{"compound": "MnAl2Se3S", "space_group": "P1, triclinic", "system": "600 K", "method": "DFT-r2SCAN", "phonon frequency below which 50% of the heat is carried [1/cm]": 39, "phonon frequency below which 90% of the heat is carried [1/cm]": 82}
{"compound": "Ca(100) on top of ThRh3(100), fit 3", "method": "r2SCAN+rVV10", "shortest distance across the interface [Å]": 2.80, "Φ(Ca) − Φ(ThRh3) [eV]": -1.98}
{"compound": "Ag5In2Ga2", "space_group": "C2/m, monoclinic", "method": "DFT-r2SCAN", "plasma energy ħω_p [eV]": 6.51, "√⟨v_F²⟩ [×10⁵ m/s]": 10.2, "resistivity–mean free path product (ρλ) [×10⁻¹⁶ Ω m²]": 12.5, "minimum unscreened plasma frequency [eV]": 6.09, "maximum plasma frequency [eV]": 7.10, "electrical resistivity times electron mean free path (ρ·λ) for transport along the best axis [×10⁻¹⁶ Ω m²]": 10.5}
{"compound": "Na2Nb2Se3Te", "space_group": "P3m1, trigonal", "method": "DFT-HSE06", "remark": "doubtful", "reciprocal of the direction-averaged inverse hole effective mass [m0]": 0.679}
{"compound": "MgLu2GeO6", "space_group": "R3, rhombohedral", "system": "+2.4% (0001) biaxial strain", "method": "DFT-PBEsol", "total (electronic + ionic) dielectric constant": 15.7}
{"compound": "MnPtCuZn", "space_group": "F-43m, cubic", "method": "DFT-r2SCAN", "CIE 1976 lightness": 80, "color coordinate a*": 0.00, "CIELAB yellow-blue coordinate b*": -2, "chroma (C*_ab)": 2}
{"compound": "VWFe2", "space_group": "P4/mmm, tetragonal", "method": "DFT-r2SCAN", "plasma energy ħω_p [eV]": 4.43, "√⟨v_F²⟩ [×10⁵ m/s]": 3.58, "resistivity–mean free path product (ρλ) [×10⁻¹⁶ Ω m²]": 10.4, "minimum unscreened plasma frequency [eV]": 3.90, "maximum plasma frequency [eV]": 4.67, "electrical resistivity times electron mean free path (ρ·λ) for transport along the best axis [×10⁻¹⁶ Ω m²]": 9.49}
{"compound": "Y2IrSi", "space_group": "Amm2, orthorhombic", "method": "PET-OMat-S (machine-learned potential)", "G_H [GPa]": 29.94, "polycrystalline Young's modulus (Hill) [GPa]": 81.14, "Poisson's ratio (Hill)": 0.355, "v_L (polycrystal) [km s⁻¹]": 4.214, "transverse sound velocity v_t of the polycrystalline aggregate [km s⁻¹]": 1.999, "Θ_D (elastic) [K]": 238.8}
{"compound": "Sc3RuB7", "space_group": "Cmcm, orthorhombic", "method": "DFT-r2SCAN", "remark": "metallic, and in good metals electrons carry most of the heat", "Pugh's ratio B/G": 1.10, "longitudinal sound velocity v_L [km s⁻¹]": 9.88, "transverse wave speed c_T [km s⁻¹]": 6.34, "average sound velocity [km s⁻¹]": 6.96, "Debye temperature (Θ_D) [K]": 957, "κ_L,min [W/m-K]": 2.7}
{"compound": "C6H4Cl2O2", "space_group": "P2_1/c, monoclinic", "method": "r2SCAN+rVV10", "average QTAIM atomic volume of C [Å3]": 9.2, "average QTAIM atomic volume of H [Å3]": 4.3, "average QTAIM atomic volume of O [Å3]": 16.1, "average QTAIM atomic volume of Cl [Å3]": 28.6}
{"compound": "Ru7Pt", "space_group": "Fmm2, orthorhombic", "system": "+1% [010] uniaxial strain", "method": "DFT-PBEsol", "near-Fermi-level density of states (DOS, window half-width ≈ 0.2 eV) [states/eV per atom]": 0.869, "total energy per atom referenced to zero strain [meV/atom]": 2.520, "applied uniaxial stress (σ > 0 for tension) [GPa]": 5.933}
{"compound": "Sn2Bi", "space_group": "Fmmm, orthorhombic", "method": "r2SCAN+rVV10", "plasma energy ħω_p [eV]": 7.67, "√⟨v_F²⟩ [×10⁵ m/s]": 11.5, "resistivity–mean free path product (ρλ) [×10⁻¹⁶ Ω m²]": 10.2, "minimum unscreened plasma frequency [eV]": 6.78, "maximum plasma frequency [eV]": 8.15, "electrical resistivity times electron mean free path (ρ·λ) for transport along the best axis [×10⁻¹⁶ Ω m²]": 9.40}
{"compound": "CaMgGe", "space_group": "Pnma, orthorhombic", "system": "Co_Mg defect, at the chemical potential limit most favorable to the defect", "method": "r2SCAN with HSE06 band edges", "remark": "further charges may be stable", "E_f(q = -1, E_F = E_VBM) [eV]": 1.04}
{"compound": "SrGa2P2", "space_group": "R-3m, rhombohedral", "method": "PBEsol+D3(BJ)", "min. optical phonon freq. at Γ (imag. as negative) [1/cm]": 84.56}
{"compound": "La2NiSn3", "space_group": "Pmm2, orthorhombic", "method": "DFT-r2SCAN", "450 nm reflectance [%]": 47, "550 nm reflectance [%]": 45, "633 nm reflectance [%]": 49, "650 nm reflectance [%]": 50}
{"compound": "CaMg2WO6", "space_group": "R3, rhombohedral", "method": "DFT-HSE06", "high-frequency dielectric constant": 3.64, "RI": 1.91, "Δn": 0.035, "reflectance in the transparent region below the gap": 0.098, "electronic polarizability volume [Å³ per formula unit]": 12.8}
{"compound": "Cr2MoVN4", "space_group": "P3m1, trigonal", "method": "DFT-r2SCAN", "near-Fermi-level density of states (DOS, window half-width ≈ 0.2 eV) [states/eV per atom]": 0.515}
{"compound": "Hf4AgAu", "space_group": "P4/mmm, tetragonal", "method": "DFT-r2SCAN", "DOS at the Fermi level [per eV per atom]": 0.32}
{"compound": "SnS(100) on top of GaGeTe(0001)", "method": "r2SCAN+rVV10", "work of separation [J m⁻²]": 0.282, "shortest distance across the interface [Å]": 3.66, "interface dipole [eV]": 0.0822}
{"compound": "Sr3FeN3", "space_group": "P63/m", "method": "DFT-r2SCAN", "average phonon wavenumber [1/cm]": 271, "Debye temp. (from avg. phonon frequency) [K]": 519, "width of the largest phonon bandgap [1/cm]": 214, "E_ZPE [meV/atom]": 50.3, "c_v at 298 K [kJ/(kg K)]": 0.408}
{"compound": "Bi2O2(TeO3)", "space_group": "Aem2", "system": "Fe on Te's site, in the growth that favours it most", "method": "r2SCAN+rVV10 with HSE06 band edges", "formation energy for E_F in the middle of the band gap [eV]": 2.32}
{"compound": "zincblende zinc telluride", "method": "HSE06+D3", "formation energy [eV/atom]": -0.53, "expt.": "formation enthalpy -119.3 kJ/mol (298 K)"}
{"compound": "Ca3Al2As4", "space_group": "C2/c, monoclinic", "method": "DFT-r2SCAN", "stiffness coefficient c46 [GPa]": -5.3}
{"compound": "Ba2Y(CO3)2F3", "space_group": "Pbcn", "system": "Dy on Y's site, in the growth that favours it most", "method": "r2SCAN with HSE06 band edges", "E_f(q = 0, E_F = E_VBM) [eV]": -0.10}
{"compound": "Sc2Se3 (scandium(III) selenide)", "space_group": "Fddd, orthorhombic", "system": "(103) surface plane, Sc2Se3 termination above Sc2Se3", "method": "DFT-r2SCAN", "outward displacement of the outermost Sc atoms relative to the slab centre [Å]": -0.17}
{"compound": "CaPtSn3", "space_group": "I4mm", "method": "DFT-r2SCAN", "density of states at the Fermi level with spin-orbit coupling [per eV per atom]": 0.27}
{"compound": "MnFe3Ni2Ge2", "space_group": "Fmmm, orthorhombic", "method": "DFT-PBEsol", "min. optical phonon freq. at Γ (imag. as negative) [1/cm]": 85.30}
{"compound": "HfGeO4 (hafnium germanate)", "space_group": "I4_1/amd, tetragonal", "system": "temperature: 300", "method": "Boltzmann equation in r2SCAN", "r2SCAN BTE lattice thermal conductivity at 300 K, averaged over x, y and z [W/m-K]": 12.94, "r2SCAN BTE phonon thermal conductivity κ_ph in the direction of poorest heat conduction at 300 K [W/m-K]": 12.24, "ratio of κ_L in the most conductive direction to that in the least conductive at 300 K (Boltzmann transport, r²SCAN)": 1.17, "mean fractional phonon linewidth at T = 300 K from r²SCAN Boltzmann transport calculations [%]": 1.37, "coherence fraction κ_C/(κ_P + κ_C) at 300 K from r2SCAN BTE calculations [%]": 2.86}
{"compound": "SrYAlTiO6", "space_group": "Pc, monoclinic", "system": "(010) surface plane", "method": "DFT-r2SCAN", "E_vac − E_VBM [eV]": 5.97}
{"compound": "LaSe2 (lanthanum diselenide)", "space_group": "P2_1/c, monoclinic", "method": "r2SCAN+rVV10", "b-axis electron effective mass [m0]": 0.36, "m_e* (2° from c*) [m0]": 0.36, "electron effective mass at 2° from the a axis [m0]": 0.61}
{"compound": "ZnGa2VO6", "space_group": "C2/c, monoclinic", "method": "r2SCAN+U", "average Bader charge of Zn [e]": 1.36, "average Bader charge of Ga [e]": 1.98, "average Bader charge of V [e]": 2.19, "average Bader charge of O [e]": -1.25}
{"compound": "Se-As-Ge glass (34 at.% As and 26 at.% Ge, balance Se)", "method": "r2SCAN with HSE06's shift", "remark": "a learned potential made the glass", "refractive index at 1550 nm": 3.122}